Simulation summary

AgSn5As4 (I4/mmm) by r2SCAN => absorptive part of the interband relative permittivity at 0.5 eV 54, absorptive part of the interband relative permittivity at 0.75 eV 65, absorptive part of the interband relative permittivity at 1 eV 57, absorptive part of the interband relative permittivity at 1.25 eV 42, absorptive part of the interband relative permittivity at 1.5 eV 43, absorptive part of the interband relative permittivity at 2 eV 34
C7H8CuN4S2 (P-1) by r2SCAN+rVV10 => energy above the convex hull 217 meV atom⁻¹, energy of cohesion 4.65 eV atom⁻¹, calculated density 1.95 g cm⁻³
OsCuAl (P4/nmm) by HSE06 (remark: without LO-TO splitting) => maximum zone-center phonon frequency (no LO-TO splitting) 325 cm-1
Rb2SeI6 (Fm-3m) by PBEsol => computed band-gap energy 0.5 eV